First-principles data

When As(O) (next to 2 Zr) in Ruddlesden-Popper ZrBa₂O₄ (I4/mmm) (1 of 20 replaced) is calculated with r2SCAN+rVV10, the net spin magnetic moment per cell is 1 μ_B and the highest spin moment of any atom is 0.452 μ_B.
When WMg₂CaN₄ (Pmn2₁) (for T = 300 K) is calculated with r2SCAN, the phonon frequency below which 50% of the heat is carried for a grain size of 100 nm is 93 cm-1 and the phonon frequency below which 90% of the heat is carried for a grain size of 100 nm is 247 cm-1.
When TiMn₂Se₆ (C2/m) is calculated with r2SCAN+rVV10, the shear modulus G is 17.3 GPa, the Young's modulus of elasticity is 44.1 GPa, the Poisson ratio is 0.28, the mass density is 5.32 g/cm³, the bulk modulus of elasticity is 28.8 GPa and the universal anisotropy factor AU is 6.3.
We ran r2SCAN on orthorhombic BaSi2 (Pnma) and found that its static k value is 17.3.
When Al₃RhZr₂ (R3̄m) is calculated with r2SCAN, the interband ε2 at 0.5 eV is 71, the interband ε2 at 0.75 eV is 49, the interband ε2 at 1 eV is 42, the interband ε2 at 1.25 eV is 27, the interband ε2 at 1.5 eV is 29 and the interband ε2 at 2 eV is 18.
When the trigonal Ba₃MgNb₂O₉(112̄0)/cubic SiGe(110) heterojunction is calculated with r2SCAN+rVV10 with HSE06 band edges, the valence band step from SiGe to Ba₃MgNb₂O₉ is -4.03 eV and the conduction band step from SiGe to Ba₃MgNb₂O₉ is -0.778 eV.
We ran HSE06+SOC on Bi₂Ba₄O (P2₁/m) and found that its Seebeck coeff. (intrinsic, 3rd most conductive direction, 600 K) is 164 μV/K and its Seebeck coeff. (intrinsic, 3rd most conductive direction, 900 K) is 152 μV/K.
We ran r2SCAN on an Ag(Zn)-V(Zn) pair in wurtzite zinc oxide and found that its lowest energy found at a separation of 4.56 Å relative to the nearest-neighbor pair (charge state -3) is -0.07 eV.
We ran r2SCAN on Al₅AuS₈ (F4̄3m) and found that its average electron effective mass is 0.28 m0.
We ran r2SCAN+rVV10 on cubic SiGe(110) covered by monoclinic ScAl₃N₄(010) [wurtzite (11-20)] and found that its work per unit area to separate the interface into two free surfaces is 2.16 J/m2, its shortest nearest-neighbour distance across the interface is 1.75 Å and its interface dipole Δ is -1.98 eV.
When cubic PbTe(111) covered by trigonal La₂O₂S(0001) is calculated with r2SCAN+rVV10, the work per unit area to separate the interface into two free surfaces is 0.31 J/m2, the shortest nearest-neighbour distance across the interface is 2.62 Å and the interface dipole Δ is -0.45 eV.
We ran r2SCAN on Sn₂Ir₂Ba (I4/mmm) and found that its worst-axis ρ0λ is 35.8 ×10⁻¹⁶ Ω m².
When the TaTi₃O₈(111) surface (P2) (terminated by O over O and O) is calculated with r2SCAN, the work function φ is 4.25 eV.
We ran r2SCAN+rVV10 on amorphous Ge43Sb6S28Te23 (remark: a learned potential made the glass) and found that its ρ is 4.673 g/cm³, its Young's modulus of elasticity is 31.7 GPa, its average CN is 2.92, its average distance between bonded atoms is 2.530 Å and its ΔEf is -0.0691 eV atom⁻¹.
We ran r2SCAN on Rh₂CaP₂ (I4/mmm) and found that its main component Vzz of the EFG tensor at P is 3.74 ×10²¹ V/m² and its EFG asymmetry (P) is 0.00.
When C2H12FN6O3P (Cm) is calculated with r2SCAN+rVV10 shifted to the HSE06 gap, the static refractive index n(0) is 1.53, the high-frequency dielectric constant ε∞ is 2.33, the index of refraction at 589 nm is 1.54, the Δn (long-wavelength limit) is 0.056, the birefringence value (Δn) at λ = 589 nm is 0.059 and the Abbe coefficient is 56.
When Ce(PO4)Cl (C2/m) is calculated with r2SCAN, the O 2p PDOS per atom integrated over occupied states is 4.8, the VBM-referenced center of mass of the occupied O 2p partial DOS is -2.98 eV, the Cl 3p PDOS per atom integrated over occupied states is 5.3 and the VBM-referenced center of mass of the occupied Cl 3p partial DOS is -1.13 eV.
When HfScAs (P4/nmm) is calculated with r2SCAN, the bulk modulus B is 109 GPa.
We ran r2SCAN+rVV10 on Gd7RuI12 (R-3) and found that its E above hull is 0.0 meV per atom, its cohesive energy is 4.13 eV atom⁻¹, its mass density is 6.13 g/cm³ and its DFT+SOC formation energy is -1.404 eV atom⁻¹.
We ran harmonic phonons (r2SCAN+U+rVV10, with PBEsol+U's Born charges) on Mg4NiO4(OH)2 (R-3m) and found that its softest zone-centre optic mode frequency (r²SCAN+U, negative when imaginary) is 90 cm-1, its ω_max(Γ) (r2SCAN+U, no LO-TO splitting) is 3857 cm-1, its wavenumber of the softest cell-doubling mode from r²SCAN+U (negative when imaginary) is -82 cm-1, its largest imaginary phonon frequency (r2SCAN+U, reported as negative, 0 if none) is -174 cm-1 and its maximum phonon frequency (r2SCAN+U) is 3868 cm-1.
We ran r2SCAN+SOC on electron transport in Sb₂O₅ (antimony pentoxide) (C2/c) and found that its S (900 K, doping 1e+18 cm⁻³) is -465 μV/K, its S (900 K, doping 1e+19 cm⁻³) is -272 μV/K and its S (900 K, doping 1e+20 cm⁻³) is -108 μV/K.
When Zr5AlPb2 (I4/mcm) is calculated with r2SCAN, the atomic volume is 22.4 Å³/atom.
When Zr₄Hf (Immm) is calculated with PBEsol (remark: doubtful: the cells may differ in a second way, such as a distortion that only some of them made, so their differences needn't come from the stated change), the wavenumber of the lowest-lying optical phonon at the Brillouin zone centre (negative if imaginary) is 73.89 cm-1.
We ran HSE06 on Mn(Ca) in CaSrSe₂ (P4/nmm) and found that its (0/+1) charge transition level above the VBM is 0.10 eV and its (0/+1) charge transition level below the CBM is 2.89 eV.